intermetallic NbWMoMn (space group F-43m) by DFT-r2SCAN -> reflectivity at 450 nm 63 %, reflectivity at 550 nm 59 %, reflectivity at 633 nm 63 %, reflectivity at 650 nm 64 %